DFT results

In1 N3 Y2 in No. 164, on the lattice of Sc2InN3
functional: DFT (PBE)
orientationally averaged effective hole mass (harmonic average): 0.406 m_0

Hf3 Ni4 Sn4 Zr1 in No. 215
functional: DFT (PBEsol)
orientationally averaged effective hole mass (harmonic average): 0.570 m_0
Voigt–Reuss–Hill shear modulus: 83.12 GPa
Hill-averaged Young's modulus: 208.0 GPa
Γ-point frequency of the computational cell's topmost phonon branch: 240.0 cm-1
E_mix (ref. HfNiSn and ZrNiSn, both F-43m): 0.219 meV atom⁻¹
νH: 0.251

Ca1 Ge1 N2 in No. 166
functional: GLLB-SC
orientationally averaged effective hole mass (harmonic average): 0.912 m_0

Sn5ZnO6 in Pm, sheet, 1 layer
functional: r2SCAN+D3(BJ)
remark: doubtful
orientationally averaged effective hole mass (harmonic average): 2.441 m_0